DFT results

N5 Sc1 Ti4 [C2/m, #12] / DFT-r2SCAN / conventional cell volume: 398.4 Å³ / number of atoms in the cell: 40 / volume per atom: 9.960 Å³